Computed values

Q: What does r2SCAN+rVV10 give for Ba2P7I [P21/m]?
A: The unit cell volume (Z = 2) is 530.8 Å³.

Task: estimate the HSE06 result for ZnWO4 [P2/c].
Answer: unit cell volume (Z = 2) 132.6 Å³